Computed values

1. Ti-Al compound Ti$_8$Al [Cmcm, No. 63]: r2SCAN volume of the conventional unit cell (36 atoms) 612.4 Å³, volume per atom 17.01 Å³
2. K$_3$Cu$_3$As$_2$ (potassium copper arsenide) [R$\bar{3}$m, No. 166]: r²SCAN+rVV10 volume of the conventional unit cell (hexagonal axes, 24 atoms) 571.7 Å³